Computed values

MACE-MPA-0 (machine-learned potential) predicts that La3 Rh3 Sb1 Sn2 (Amm2, no. 38) has a volume of the conventional unit cell (Z = 2) of 419.1 Å³. DFT (PBEsol) gives hieratite (K$_{2}$SiF$_{6}$) a volume of the conventional unit cell (Z = 4) of 525.9 Å³. PET-MAD-S 1.6 (machine-learned potential) predicts that K2TaVO6 (P4/mmm) has a volume of the conventional unit cell of 118.9 Å³ and a number of atoms in the cell of 10. MACE-MPA-0 (machine-learned potential) gives Sr2Au2PAs (P-6m2) a volume of the conventional unit cell of 146.2 Å³, a number of atoms in the cell of 6 and a volume per atom of 24.37 Å³. r2SCAN meta-GGA predicts that Cs1 F3 Tl2 (I4/mmm, no. 139) has a volume of the conventional unit cell (Z = 2) of 283.7 Å³. r2SCAN meta-GGA gives Cu2 Ga5 N1 O2 (C2/m, no. 12) a volume of the conventional unit cell (80 atoms) of 1009 Å³. rVV10 gives C$_{10}$H$_{12}$N$_{2}$S$_{4}$ (P-1, no. 2) a volume of the conventional unit cell of 307.6 Å³ and a number of formula units Z of 1. DFT (PBE) predicts that C6 Ta5 Zr1 (P-3m1, no. 164) has a volume of the conventional unit cell of 137.9 Å³ and a number of atoms in the cell of 12. r2SCAN meta-GGA predicts that Cd1 Mg2 O4 Zn1 (Pmm2, no. 25) has a volume of the conventional unit cell (8 atoms) of 83.60 Å³. r2SCAN meta-GGA predicts that Cr1 K2 S2 (Immm, no. 71) has a volume of the conventional unit cell (10 atoms) of 251.0 Å³ and a volume per atom of 25.10 Å³. PET-OMAD-S (machine-learned potential) predicts that Re1 Ru3 (P6$_{3}$/mmc, no. 194) has a volume of the conventional unit cell of 108.7 Å³, a number of formula units Z of 2 and a volume per atom of 13.59 Å³. r2SCAN+D3(BJ) predicts that RaSrMgMoO6 (F-43m) has a volume of the conventional unit cell of 520.6 Å³ and a number of formula units Z of 4. r2SCAN+rVV10 gives Cl2 H6 Mn1 N2 (C2/m, no. 12) a volume of the conventional unit cell (22 atoms) of 245.5 Å³. r2SCAN meta-GGA predicts that K1 Tl2 (P6$_{3}$/mmc, no. 194) has a volume of the conventional unit cell (Z = 4) of 405.0 Å³. r2SCAN+rVV10 predicts that I1 N1 Ti1 (P3m1, no. 156) has a volume of the conventional unit cell (3 atoms) of 57.99 Å³. r2SCAN+rVV10 predicts that Ba1 Ge2 Pt4 (P4$_{2}$/mnm, no. 136) has a volume of the conventional unit cell of 254.9 Å³, a number of formula units Z of 2 and a volume per atom of 18.21 Å³. r2SCAN+U gives Cd1 Ni1 O6 Te2 (P1, no. 1) a volume of the conventional unit cell (Z = 1) of 137.6 Å³. EAM (force field) gives Ag2 Au1 Cu1 (P4/mmm, no. 123) a volume of the conventional unit cell of 63.22 Å³, a number of atoms in the cell of 4 and a volume per atom of 15.81 Å³. SG4 gives As1 Ge3 P3 Sb2 Zn3 (Cm, no. 8) a volume of the conventional unit cell (24 atoms) of 543.8 Å³. EAM (force field) predicts that CoCuAl (P3m1) (remark: doubtful: it relaxed to a cell whose proportions differ from the given one's by over 8%) has a volume of the conventional unit cell of 39.31 Å³ and a number of formula units Z of 1. DFT (PBEsol) gives chalcopyrite CdSiAs$_{2}$ a volume of the conventional unit cell of 378.5 Å³ and a number of atoms in the cell of 16. DFT (PBEsol) gives Ge2 Sr1 Zn2 (P4/nmm, no. 129) a volume of the conventional unit cell (10 atoms) of 197.2 Å³ and a volume per atom of 19.72 Å³. PET-OMat-S (machine-learned potential) predicts that Cr1 Mo1 N3 Zr1 (Imm2, no. 44) has a volume of the conventional unit cell of 125.4 Å³ and a number of atoms in the cell of 12. PBE+D3(BJ) predicts that gray Se (remark: doubtful: it relaxed to a cell whose proportions differ from the given one's by over 8%) has a volume of the conventional unit cell (3 atoms) of 73.29 Å³.